Computed values

crystal  symmetry  method  volume of the conventional unit cell (Z = 1) [Å³]
NiPd3  No. 221  EAM (force field)  56.01